DFT results

When Ti6C2N (space group P42/mnm) is calculated with SevenNet-0 (machine-learned potential), the unit cell volume is 232.5 Å³ and the number of formula units Z is 2.
When PbSbF$_{7}$ (space group P$\bar{1}$) is calculated with r2SCAN+rVV10, the unit cell volume (Z = 2) is 243.0 Å³ and the volume per atom is 13.50 Å³.
When ScNi4Al3 (space group R-3m) is calculated with DFT-r2SCAN, the unit cell volume (hexagonal axes) is 304.1 Å³, the number of formula units Z is 3 and the volume per atom is 12.67 Å³.
When AlTa$_{4}$C$_{3}$ (space group P6$_{3}$/mmc) is calculated with BEEF-vdW, the unit cell volume (Z = 2) is 205.6 Å³ and the volume per atom is 12.85 Å³.
We ran DFT-PBEsol on Ge$_{3}$Si$_{11}$ (space group Imm2) and found that its unit cell volume is 575.6 Å³ and its number of formula units Z is 2.
We ran DFT-PBEsol on SrCaAuAg (space group Amm2) and found that its unit cell volume (Z = 2) is 217.7 Å³.
When Mn2TeSe (space group R-3m) is calculated with MACE-MPA-0 (machine-learned potential), the unit cell volume (hexagonal axes) is 263.7 Å³, the number of formula units Z is 3 and the volume per atom is 21.97 Å³.
We ran DFT-r2SCAN on CdBeSi$_{2}$As$_{4}$ (space group I$\bar{4}$) and found that its unit cell volume is 342.0 Å³ and its number of atoms in the cell is 16.
We ran DFT-r2SCAN on CoZr$_{2}$ (space group I4/mcm) and found that its unit cell volume (Z = 4) is 223.4 Å³.
We ran PET-OMAD-S (machine-learned potential) on SiGeC4P8 (space group P-43m) and found that its unit cell volume is 816.8 Å³ and its number of formula units Z is 1.
We ran r2SCAN+D3(BJ) on TaHfVC$_{3}$ (space group I4mm) and found that its unit cell volume (12 atoms) is 129.9 Å³ and its volume per atom is 10.82 Å³.
We ran DFT-r2SCAN on Pt$_{8}$Ca (space group I4/mmm) and found that its unit cell volume is 286.6 Å³, its number of atoms in the cell is 18 and its volume per atom is 15.92 Å³.